## (110)-oriented orthorhombic LaYO₃ surface in Pnma
r²SCAN results
surface energy σ: 1.32 J m-2

## Eu2CdAs2 in Cmc21, (010) surface, ending in Eu over As
r2SCAN+rVV10 results
surface energy σ: 0.95 J m-2

## (112̄1)-oriented SbTe₂ surface in P3̄m1
r2SCAN+D4 results
surface energy σ: 0.21 J m-2

## (011)-oriented monazite-type CaSO₄ surface
r²SCAN results
surface energy σ: 0.37 J m-2

## (111)-oriented Nb₃W surface in P4/mmm
r²SCAN results
surface energy σ: 2.61 J m-2

## (110)-oriented Sc₄BiS₂ surface in Cmcm
r2SCAN+rVV10 results
surface energy σ: 1.14 J m-2

## (110)-oriented KTaO₃ surface in C2/c, 7.8 Å thin film
r²SCAN results
surface energy σ: 0.51 J m-2

## (100)-oriented Ag₃Cu surface in P4/nmm, 5.7 Å thin film
MACE-MPA-0 (machine-learned potential) results
surface energy σ: 0.89 J m-2